{"formula": "trirutile NiTa2O6", "xc": "PBE", "conventional cell volume [Å³]": 208.3, "number of atoms in the cell": 18, "volume per atom [Å³]": 11.57}
{"formula": "hexagonal LuCuSn", "sg": "P63mc, #186", "xc": "r2SCAN+SOC", "cell volume (Z = 2) [Å³]": 122.1}
{"formula": "rhombohedral Zr2GeSi3N8", "sg": "R-3m, #166", "xc": "PET-OMat-S (machine-learned potential)", "volume of the conventional unit cell (hexagonal axes) [Å³]": 443.8, "number of formula units Z": 3, "volume per atom [Å³]": 10.57}
{"formula": "tetragonal ScTi2InC", "sg": "P4/mmm, #123", "xc": "WC", "conventional cell volume (Z = 1) [Å³]": 80.01}
{"formula": "monoclinic CdZn3O4", "sg": "Pm, #6", "xc": "PBEsol", "volume of the unit cell [Å³]": 102.8, "number of atoms in the cell": 8}
{"formula": "tetragonal Ti2In", "sg": "I4/mmm, #139", "xc": "PET-OMat-S (machine-learned potential)", "conventional cell volume [Å³]": 113.5, "number of atoms in the cell": 6, "volume per atom [Å³]": 18.92}
{"formula": "monoclinic IrPd3Si4", "sg": "Pm, #6", "xc": "optB86b-vdW", "conventional cell volume [Å³]": 118.0, "number of formula units Z": 1}
{"formula": "SrCoNi3O8", "sg": "R-3m", "xc": "r2SCAN", "conventional cell volume (hexagonal axes, 39 atoms) [Å³]": 478.4}
{"formula": "P2Te3", "sg": "Pnma", "xc": "PBE+D3(BJ)", "volume of the unit cell (20 atoms) [Å³]": 510.9}
{"formula": "rock-salt PbTe", "sg": "Fm-3m", "xc": "r2SCAN", "cell volume V [Å³]": 277.7, "number of atoms in the cell": 8, "volume per atom [Å³]": 34.72}
{"formula": "orthorhombic Ga4As2O9", "sg": "Pbam, #55", "xc": "r2SCAN", "volume of the unit cell [Å³]": 369.3, "number of formula units Z": 2}
{"formula": "cubic Mg4P6N12Te", "sg": "I-43m, #217", "xc": "r2SCAN", "conventional cell volume (Z = 2) [Å³]": 595.2}